r²SCAN+D3(BJ) predicts that SbS2 (C2/m) has a conventional cell volume of 300.1 Å³, a number of formula units Z of 4 and a volume per atom of 25.01 Å³.

DFT-HSE06 gives Mo (P6/mmm) a unit cell volume (3 atoms) of 47.26 Å³.

DFT-r2SCAN gives Ag2ZnSiTe4 (Pc) a volume of the unit cell (16 atoms) of 478.2 Å³.

DFT-PBEsol gives Pb3Si (P-4m2) a unit cell volume of 140.4 Å³ and a number of formula units Z of 1.

DFT-HSE06 predicts that SrGeBr6 (Fm-3m) has a cell volume (Z = 4) of 1343 Å³.

r²SCAN+U predicts that K5Ni2O4F (P4/ncc) has a unit cell volume (48 atoms) of 965.3 Å³.

PET-MAD-S 1.6 (machine-learned potential) gives TiWAlC (P63mc) a cell volume V of 107.0 Å³, a number of atoms in the cell of 8 and a volume per atom of 13.38 Å³.

BEEF-vdW predicts that Hg5S4Se (I4/mmm) has a cell volume of 462.5 Å³ and a number of formula units Z of 2.

DFT-PBEsol gives NiPtCuAl3 (Pmm2) a unit cell volume of 95.06 Å³ and a number of atoms in the cell of 6.

SOGGA predicts that SrLaO4 (Cm) has a conventional cell volume (Z = 2) of 187.9 Å³ and a volume per atom of 15.66 Å³.

DFT-PBEsol predicts that PtAgBi2 (P-3m1) has a cell volume of 95.38 Å³ and a number of formula units Z of 1.

DFT-r2SCAN gives Sr3Pt8Ag (R3m) a conventional cell volume (hexagonal axes) of 690.8 Å³ and a number of atoms in the cell of 36.

r²SCAN+rVV10 predicts that thorium monotelluride (ThTe) (P-6m2) has a volume of the conventional unit cell of 63.04 Å³ and a number of atoms in the cell of 2.

r²SCAN+rVV10 predicts that HgPt3S4 (P21/c) has a volume of the conventional unit cell (Z = 2) of 314.1 Å³ and a volume per atom of 19.63 Å³.

DFT-r2SCAN gives CsNa4Hg (I4/mcm) a volume of the unit cell (Z = 4) of 1120 Å³.

DFT-r2SCAN predicts that Mg2PuN3 (Pnma) has a volume of the conventional unit cell (Z = 4) of 285.4 Å³ and a volume per atom of 11.89 Å³.

DFT-r2SCAN predicts that β-manganese pyrovanadate (C2/m) (remark: not the ground state) has a conventional cell volume of 272.6 Å³ and a number of formula units Z of 2.

DFT-PBEsol predicts that TiTaAuN (P-3m1) has a cell volume V (Z = 2) of 109.4 Å³.

r²SCAN+rVV10 predicts that LiSbTe2 (P-3m1) has a volume of the conventional unit cell of 112.8 Å³, a number of formula units Z of 1 and a volume per atom of 28.21 Å³.

DFT-PBE predicts that Ti4Ni5Ge4 (P-43m) has a unit-cell volume of 188.2 Å³, a number of atoms in the cell of 13 and a volume per atom of 14.48 Å³.

DFT-PBEsol gives La2RuAlO6 (Fm-3m) a volume of the unit cell (40 atoms) of 454.2 Å³.

DFT-HSE06 gives Ga7Ti8SbO28 (P1) a cell volume (44 atoms) of 566.7 Å³.

DFT-r2SCAN predicts that Ni3PdSi8 (Pm-3m) has a conventional cell volume (12 atoms) of 165.5 Å³ and a volume per atom of 13.79 Å³.

r²SCAN+rVV10 gives lepidocrocite-type vanadium(III) oxyhydroxide (Cmc21) a cell volume V of 145.0 Å³ and a number of atoms in the cell of 16.

PBE+D3(BJ) gives cubic Na3SbSe4 (I-43m) a unit cell volume (16 atoms) of 396.2 Å³.

rVV10 gives KYbSiS4 (P21) a unit cell volume (Z = 2) of 342.7 Å³.

BLYP predicts that BaLaAu2Zn2 (P-3m1) has a unit cell volume (Z = 1) of 164.2 Å³.

PET-OMat-S (machine-learned potential) predicts that InGa3AlP5 (Cm) has a unit-cell volume (20 atoms) of 437.6 Å³.

DFT-PBE gives GeSc2Se4 (I-4m2) a volume of the unit cell of 333.9 Å³ and a number of formula units Z of 2.

DFT-PBEsol gives SrNbO3 (Cmcm) a conventional cell volume (Z = 4) of 251.1 Å³.

WC gives matlockite-type BaFI a unit cell volume of 167.9 Å³, a number of atoms in the cell of 6 and a volume per atom of 27.99 Å³.

r²SCAN-L gives Ti2GeN (R-3m) a cell volume V (hexagonal axes, 12 atoms) of 156.6 Å³.